DFT results

formula & space group & theory & result \\
\hline
NbWC2 & Pmm2 & MS-PBEl & unit cell volume (Z = 1) 43.79 Å³; volume per atom 10.95 Å³ \\
Rh2Sc2TeS & P-4m2 & PET-OMat-S (machine-learned potential) & unit cell volume 116.2 Å³; number of atoms in the cell 6; volume per atom 19.37 Å³ \\
InTlBr2Cl & P1 & PET-OMAD-S (machine-learned potential) & cell volume 337.3 Å³; number of atoms in the cell 10 \\
cubic barium titanate & Pm-3m & GGA-PBEsol & volume of the unit cell 62.57 Å³; number of formula units Z 1; volume per atom 12.51 Å³ \\